Calculations on BaCrV2O8 (space group P-3m1) with HSE06 yield a largest absolute integrated magnetization in any Cr atomic sphere of 1.65 μB.